Formula, Symmetry, Theory, Remark, Result
rhombohedral CoAg, R-3m, PBE, -, unit cell volume (hexagonal axes) 87.40 Å³; number of atoms in the cell 6
orthorhombic AgAlSTe, I2_12_12_1, PBEsol, -, unit cell volume 398.2 Å³; number of formula units Z 4
rhombohedral ordered Ba0.5Sr0.5TiO3, R3m, PBEsol, -, "unit cell volume (hexagonal axes, 30 atoms) 367.9 Å³; volume per atom 12.26 Å³"
cubic potassium hexabromoselenate, Fm-3m, r2SCAN, -, unit cell volume (36 atoms) 1155 Å³
rhombohedral WCo2Ni2Si7, R3m, GFN1-xTB (tight binding), doubtful: it relaxed to a cell whose proportions differ from the given one's by over 8%, unit cell volume (hexagonal axes) 558.0 Å³; number of atoms in the cell 36
tetragonal LaCoAl5, P4/mmm, AM05, -, unit cell volume (Z = 1) 126.7 Å³
InGaO3, R32, PBEsol, -, "unit cell volume (hexagonal axes, 30 atoms) 336.4 Å³"
tetragonal BaLi2Te2, I4/mmm, LDA, -, unit cell volume 265.9 Å³; number of atoms in the cell 10
ω-iron, P6/mmm, HSE06, -, unit cell volume (3 atoms) 39.01 Å³
orthorhombic In3Ga3As2Sb4, C222, HSE12s, -, unit cell volume 568.5 Å³; number of atoms in the cell 24; volume per atom 23.69 Å³
tetragonal Cu9ZnGa2, P4/mmm, PET-OMat-S (machine-learned potential), -, unit cell volume 150.1 Å³; number of formula units Z 1; volume per atom 12.51 Å³
hexagonal PaOs2, P6_3/mmc, r2SCAN, -, unit cell volume 214.8 Å³; number of atoms in the cell 12; volume per atom 17.90 Å³
monoclinic TiWNiAl5, P2, EAM (force field), doubtful: it relaxed to a cell whose proportions differ from the given one's by over 8%, unit cell volume 128.5 Å³; number of atoms in the cell 8
tetragonal Y4Ir3Au, P4/mmm, MACE-MPA-0 (machine-learned potential), -, unit cell volume 169.2 Å³; number of formula units Z 1
monoclinic AlBN2, C2/m, rVV10, -, unit cell volume 182.9 Å³; number of formula units Z 4; volume per atom 11.43 Å³
MoW3C4, Cm, r2SCAN, -, unit cell volume (16 atoms) 181.3 Å³; volume per atom 11.33 Å³
PtZnGa2, Cmcm, r2SCAN, -, unit cell volume 258.4 Å³; number of formula units Z 4
In3AlN2P2, Cm, r2SCAN, -, unit cell volume 302.5 Å³; number of atoms in the cell 16; volume per atom 18.90 Å³
W3Mo2Si10, Fmmm, MACE-MPA-0 (machine-learned potential), -, unit cell volume 811.6 Å³; number of formula units Z 4; volume per atom 13.53 Å³
Cu2ZnGa2Se5, Cm, MACE-MPA-0 (machine-learned potential), -, unit cell volume (Z = 2) 458.3 Å³
cubic LiNdHoIn, F-43m, r2SCAN, -, unit cell volume (16 atoms) 431.5 Å³
MgCd3S2Se2, R3m, PET-OMat-S (machine-learned potential), -, unit cell volume (hexagonal axes) 653.2 Å³; number of formula units Z 3; volume per atom 27.22 Å³
AlB2-type terbium diboride, -, r²SCAN+D4, -, unit cell volume 36.51 Å³; number of formula units Z 1; volume per atom 12.17 Å³
cubic NaAg2AlF6, Fm-3m, HSE06, -, unit cell volume 512.1 Å³; number of formula units Z 4